Compound, Space group, System, Functional, Average volume per atom [Å³ per atom]
Cd4Hg2STe5, P3m1, (0001) in-plane biaxial strain of +2%, PET-OMAD-S (machine-learned potential), 33.6
Fe4SnC2Se, P-6m2, -, PBEsol, 11.4
LiZrSe2, P-3m1, -, r2SCAN, 20.2
Hf3Si2, P4/mbm, -, PBE0, 18.1